First-principles data

Crystal	Space group	Functional	Result
BaSrO2	R-3m	r²SCAN	shear modulus 46.1 GPa; Young's modulus 117 GPa; Poisson ratio 0.27; density 5.57 g/cm³; hydrostatic bulk modulus 83.4 GPa; universal anisotropy index 0.05
Ga₂Se₃TeZn	P1	r²SCAN+rVV10	shear modulus 26.5 GPa; Young's modulus 66.3 GPa; Poisson ratio 0.25; density 5.33 g/cm³; hydrostatic bulk modulus 44.1 GPa; universal anisotropy index 0.98
lithium tetrachloroaluminate	I-4	r²SCAN	shear modulus 4 GPa; Young's modulus 10 GPa
Ag₃O₄Sb	P4₁	r²SCAN	shear modulus 20 GPa; Young's modulus 56 GPa